DFT (r2SCAN) gives IrSi₂ (C2/m, No. 12) a cell volume of 177.2 Å³ and a number of formula units Z of 4. DFT-PBEsol gives SnPbTl₂IBr₅ (Pmmm, No. 47) a cell volume of 393.6 Å³ and a number of atoms in the cell of 10.